Formula & Space group & Method & Result \\
\hline
IrCo$_{4}$Al$_{5}$ & P4/mmm, #123 & GGA-PBEsol & cell volume 117.1 Å³; number of atoms in the cell 10; volume per atom 11.71 Å³ \\
Al6In2Te2Se3S3 & P3m1 & LDA & unit cell volume 403.2 Å³; number of formula units Z 1; volume per atom 25.20 Å³ \\
Sr$_{2}$GdO$_{4}$ & Pbam, #55 & r²SCAN & cell volume 225.1 Å³; number of formula units Z 2 \\
ZrSnS3Te & P3m1 & rVV10 & unit cell volume (Z = 1) 155.1 Å³; volume per atom 25.86 Å³ \\
ordered Hf$_{0.5}$Zr$_{0.5}$MoN$_{2}$ & P$\bar{6}$m2, #187 & GGA-PBE & cell volume V 178.1 Å³; number of atoms in the cell 16 \\
BP & P6$_{3}$/mmc, #194 & GGA-PBEsol & volume of the conventional unit cell (Z = 2) 40.51 Å³ \\
LiVRuSi & F$\bar{4}$3m, #216 & HSE & volume of the unit cell 194.5 Å³; number of formula units Z 4 \\
Si$_{2}$SeO$_{3}$ & C2, #5 & GGA-PBEsol & cell volume V (12 atoms) 210.9 Å³; volume per atom 17.58 Å³ \\